Q: What does r2SCAN+rVV10 shifted to the HSE06 gap give for Hg3 S4 Tl2 [C2/c]?
A: The refractive index at 589 nm for light polarized at 16° to a is 3.13, the refractive index n for 589 nm light polarised at 41° to the c axis is 3.25 and the index of refraction for b-polarized light (589 nm) is 3.38.

Task: estimate the r2SCAN result for F1 Gd1 O4 Se1 [Pnma].
Answer: volume 14.8 Å³/atom

Task: estimate the r2SCAN+U result for Ca2V(PO4)(P2O7) [P21/c].
Answer: ΔE_hull 0.0 meV atom⁻¹ and D_calc 3.32 g/cm3

Q: What does r2SCAN+rVV10 give for a small electron polaron in Cu1 Ga1 Se1 Te1 [Cc] (remark: no self-trapped carrier was found)?
A: The energy gain of the trapped state over the delocalized state is 0.00 eV.

Task: estimate the vdW-DF-C09 result for the (110) surface of Ag4Cu [I4/m] (13.4 Å film) (remark: doubtful: it includes the strain energy of another functional's geometry).
Answer: surface energy 1.56 J m⁻²

Task: estimate the r2SCAN result for Ca2 N4 Sr1 W1 [Pbca].
Answer: average Sr vibrational frequency ω_av 122 cm-1, average Ca vibrational frequency ω_av 217 cm-1, average W vibrational frequency ω_av 203 cm-1 and average N vibrational frequency ω_av 468 cm-1

Task: estimate the r2SCAN+rVV10 result for Bi2 Sb1 Sc4 Te1 [P2/m].
Answer: Sc 3d projected DOS at the Fermi level (states/eV per Sc atom) 0.51, Bi 6s projected DOS at the Fermi level (states/eV per Bi atom) 0.002, Bi 6p projected DOS at the Fermi level (states/eV per Bi atom) 0.070, Sb 5s projected DOS at the Fermi level (states/eV per Sb atom) 0.002, Sb 5p projected DOS at the Fermi level (states/eV per Sb atom) 0.058 and Te 5s projected DOS at the Fermi level (states/eV per Te atom) 0.003

Task: estimate the r2SCAN result for HgZnS2 [I-42d] (at 300 K).
Answer: κ_L 1.2 W/m-K, lattice contribution to thermal conductivity in the isotopically pure limit 1.3 W/m-K, phonon thermal conductivity κ_ph in grains of size 100 nm 0.90 W/m-K, lattice thermal diffusivity 0.73 mm²/s, isochoric heat capacity Cv 1.70 MJ/(m³ K) and anharmonic linewidth/frequency (heat-capacity-weighted, %) 3.1

Task: estimate the r2SCAN result for YPt4B [P6/mmm].
Answer: volume 16.1 Å³/atom

Q: What does r2SCAN+rVV10 with HSE06 band edges give for the Ag(110)/BaB2O4(11-20) interface (remark: this method failed a lab check: a barrier's change between two metals on one substrate)?
A: The n-SBH is 2.72 eV and the p-SBH is 4.01 eV.

Q: What does r2SCAN+rVV10 give for Be1 Cd4 Te5 [I-4]?
A: The Be–Te nearest-neighbor distance is 2.46 Å and the Cd–Te nearest-neighbor distance is 2.81 Å.

Q: What does r2SCAN give for the 119Sn Mössbauer spectrum of Ta3SnC2 [P63/mmc]?
A: The isomer shift at Sn nuclei (CaSnO3 or SnO2 standard) is 1.93 mm/s, the nuclear quadrupole splitting of Sn is 1.92 mm/s, the EFG V_zz (Sn) is -23.2 ×10²¹ V/m² and the tin electric field gradient (EFG) asymmetry parameter is 0.00.

Q: What does HSE06+D3 give for chalcopyrite copper aluminum ditelluride?
A: The volume is 26.3 Å³/atom.

Task: estimate the r2SCAN+rVV10 result for Cl18 Lu1 Nb6 [R-3].
Answer: rate of change of the band gap with pressure -13.6 meV/GPa, theoretical volumetric deformation potential of the energy gap 0.31 eV, theoretical rate of change of the minimum vertical gap with the natural logarithm of volume 0.05 eV and B 23.0 GPa

Q: What does r2SCAN+U give for Ca1 Ni1 O3 [P63mc]?
A: The volumetric elastic modulus is 86 GPa.

Task: estimate the r2SCAN result for Mg8 Pd1 [I4/mmm].
Answer: volume 20.6 Å³/atom

Task: estimate the HSE06 result for Ba2 Bi1 O6 Os1 [R-3] ([1-100] axis strained uniaxially by -1.5%) (remark: not the ground state; doubtful: the cells may differ in a second way, such as a distortion that only some of them made, so their differences needn't come from the stated change; without LO-TO splitting).
Answer: highest phonon wavenumber at q = 0 (without LO–TO splitting) 756 cm-1

Q: What does r2SCAN give for Ce1 Cl1 N1 [P4/nmm]?
A: The volume is 18.2 Å³/atom.

Q: What does r2SCAN+rVV10 give for C8H6CuN8 [C2/c]?
A: The hole mass along the b-axis is 4.0 m_0, the m_h at 12° to [100] is 14 m_0 and the effective hole mass along a direction tilted 12° from the normal to the a–b plane is 25 m_0.

Task: estimate the HSE06 result for Ce1 Cs2 F6 Na1 [Fm-3m].
Answer: theoretical smallest valence-to-conduction band separation at the same k-point 4.49 eV

Q: What does r2SCAN give for Au6 Ga1 In2 [P-3m1]?
A: The resistivity–mean free path product along the worst axis is 18.4 ×10⁻¹⁶ Ω m².

Q: What does r2SCAN give for lithium monosilicide [I41/a] (remark: metallic, and in good metals electrons carry most of the heat)?
A: The B/G is 1.37, the longitudinal elastic wave velocity (v_l) is 7.67 km/s, the shear wave velocity is 4.66 km/s, the average sound velocity is 5.15 km/s, the θ_D is 614 K and the amorphous limit of the lattice thermal conductivity is 1.5 W/m-K.

Q: What does r2SCAN+rVV10 give for Be1 Cl4 K2 [P21/m]?
A: The hole mass along the b-axis is 0.67 m_0, the hole mass along an axis tilted 23° from [101] is 36 m_0 and the hole mass along an axis tilted 4° from [10−1] is 43 m_0.

Q: What does r2SCAN give for the (100) surface of VO2F [Cc] (remark: may be polar)?
A: The surface energy is 0.43 J m⁻².

Task: estimate the r2SCAN result for Ca2 Ni2 Rh1 [Immm].
Answer: Ca 3d projected DOS at the Fermi level (states/eV per Ca atom) 0.13, Ni 3d projected DOS at the Fermi level (states/eV per Ni atom) 0.45 and Rh 4d projected DOS at the Fermi level (states/eV per Rh atom) 0.53

Q: What does PBE0 give for Ag1 Ba1 Bi1 [P63/mmc] (remark: doubtful: the k-mesh, or the interpolation on it, may be too coarse)?
A: The theoretical VBM–CBM gap is 0.49 eV.

Q: What does r2SCAN give for rock salt sodium chloride (at 300 kelvin)?
A: The third-order anharmonic force in classically sampled thermal configurations as a percent of the harmonic force is 28, the percent 4-phonon contribution to τ⁻¹ of heat-carrying phonons is 31 and the coherences' conductivity κ_C as a percentage of total lattice thermal conductivity is 3.

Q: What does EAM (force field) give for the (100) surface of Pt2PdNi6 [P42/mnm] (7.7 Å film)?
A: The surface energy is 2.47 J m⁻².

Task: estimate the r2SCAN+D3(BJ) result for At2 C1 In2 [P-3m1].
Answer: DOS within ~0.4 eV of E_F 0.312 states/eV per atom

Task: estimate the r2SCAN result for Hf4 N4 O1 S1 [Cmmm].
Answer: average electronic part of the relative permittivity 5.412 and orientationally averaged refractive index in the long-wavelength limit 2.326

Q: What does r2SCAN give for ordered BeTe0.75Se0.25 [Amm2] ((010) plane strained biaxially by +3%)?
A: The softest optical mode frequency at q = 0 (negative if unstable) is 31.47 cm-1.

Q: What does TASK give for Ga2 Hg1 Se2 Si6 [P-3m1]?
A: The theoretical TASK lowest direct band gap minus fundamental band gap is 0.41 eV.